{"compound": "Ta3GaC2", "space_group": "P63/mmc, #194", "system": "(0001) surface plane", "method": "r²SCAN", "remark": "on the Ta side of (0001), next to Ta", "adsorption energy ΔE_ads of H2O dissociated into neighboring fragments, calculated with r2SCAN [eV]": -3.32}